Computed values

Within r2SCAN, ZrNbO4F (P222_1, #17) is found to have a me* along c of 0.92 m0, an electron effective mass me* along the b direction of 1.8 m0 and an electron effective mass along a of 43 m0.
Within r2SCAN, NaTl2Rh3F12 (R-3m, #166) is found to have an electron eff. mass (ab plane) of 2.7 m0.
C8H10O4 (P-1, #2) was studied in r2SCAN+rVV10, where its effective mass of electrons at an angle of 7° to the crystallographic b axis equals 1.9 m0, its CB effective mass me* at 20° from the a* direction equals 5.9 m0 and its electron effective mass me* at 9° from the (001) normal equals 17 m0.
Within r2SCAN+rVV10, WMoSe4 (P-3m1, #164) is found to have an electron eff. mass (ab plane) of 0.64 m0 and a me* along c of 1.4 m0.
AgCuIn2S4 (I-42m, #121) was studied in r2SCAN, where its electron eff. mass (ab plane) equals 0.10 m0 and its me* along c equals 0.12 m0.
Within r2SCAN+rVV10, LiBaPuS3 (P2_1/m, #11) is found to have an electron effective mass me* along the b direction of 1.8 m0, an electron effective mass along a of 6.8 m0 and an effective electron mass along c* of 31 m0.
Sr6Mg7H26 (C2/m) was studied in r2SCAN, where its electron effective mass me* along the b direction equals 0.58 m0, its electron effective mass along a direction 2° from [001] equals 1.0 m0 and its CB effective mass me* at 2° from the a* direction equals 3.8 m0.
Within r2SCAN, NaPbF5 (C2/c, #15) is found to have a me* along c of 0.83 m0, an electron effective mass me* along the b direction of 0.93 m0 and a me* (⊥ bc) of 1.1 m0.
Li2CeSmSe4 (P2/m, #10) was studied in r2SCAN, where its electron effective mass along a direction 10° from [10−1] equals 0.54 m0, its electron effective mass me* along the b direction equals 0.60 m0 and its electron effective mass along a direction 13° from [101] equals 0.63 m0.
Within r2SCAN+U, AgPdCrO4 (Imma, #74) is found to have an electron effective mass along a of 0.96 m0, a me* along c of 2.3 m0 and an electron effective mass me* along the b direction of 3.3 m0.
Within r2SCAN, ZnTaNbO6 (P21212) is found to have an electron effective mass along a of 5.4 m0, an electron effective mass me* along the b direction of 13 m0 and a me* along c of 36 m0.
Within r2SCAN+rVV10, Sn3GeSe4 (Pmn2_1, #31) is found to have a me* along c of 0.22 m0, an electron effective mass along a of 0.29 m0 and an electron effective mass me* along the b direction of 0.43 m0.
Within r2SCAN+U+rVV10, Ag3VCl7 (Cm, #8) is found to have an electron effective mass me* along the b direction of 2.6 m0 and an electron effective mass along a of 4.0 m0.
KAcPtO3 (C2/m, #12) was studied in r2SCAN, where its electron effective mass me* along the b direction equals 0.14 m0 and its electron effective mass along a equals 2.7 m0.
Within r2SCAN, Sc3IrO7 (C222_1, #20) is found to have a me* along c of 2.4 m0, an electron effective mass me* along the b direction of 2.5 m0 and an electron effective mass along a of 6.2 m0.
BiMnGeO5 (C2/c) was studied in r2SCAN+U, where its electron effective mass along a direction 14° from [101] equals 1.4 m0 and its electron effective mass along a direction 11° from [10−1] equals 1.9 m0.